Formula & Symmetry & Theory & Remark & Magnetic moment [μB per atom] \\
\hline
Rb2TiOs3O12 & C2 & r²SCAN & - & 0.06 \\
tetragonal TiWFe2Os2Al2 & #122 & r²SCAN & - & 0.00 \\
trigonal Y6MnSi2S14 & #143 & r²SCAN & - & 0.00 \\
orthorhombic strontium cerium oxide & - & r²SCAN & - & 0.00 \\
Ba3ZrIr2O9 & P63/mmc & r²SCAN & - & 0.00 \\
monoclinic rubidium lithium vanadium fluoride (Rb3LiV2F9) & #12 & r²SCAN+U & - & 0.00 \\
cubic Na2TlBi intermetallic & #225 & r²SCAN+rVV10 & - & 0.00 \\
tetragonal FePd12Bi3 intermetallic & #123 & r²SCAN & - & 0.26 \\
orthorhombic rubidium zinc sulfide (Rb2Zn3S4) & #72 & HSE & - & 0.00 \\
hexagonal Mo3C2H & #194 & r²SCAN & - & 0.00 \\
tetragonal Ge5Te4I & #139 & r²SCAN+rVV10 & - & 0.00 \\
orthorhombic Y2In intermetallic & #62 & r²SCAN & - & 0.29 \\
CdCl2-type nickel dichloride & - & revTPSS & it relaxed far from the starting structure & 0.67 \\
cubic HfRe intermetallic & #227 & GGA-PBEsol & - & 0.00 \\
monoclinic CaLaMnTiO6 & #7 & r²SCAN+U & - & 0.00 \\
tetragonal barium copper gold oxide (Ba2CuAuO4) & #123 & mBEEF & - & 0.04 \\